zinc-blende gallium(III) arsenide [F-43m] was studied in HSEsol, where its unit cell volume (8 atoms) equals 178.3 Å³ and its volume per atom equals 22.29 Å³. Within DFT-r2SCAN, KIn2Cu3P2 (potassium indium copper phosphide) [R-3m] is found to have a unit cell volume (hexagonal axes) of 488.8 Å³ and a number of atoms in the cell of 24.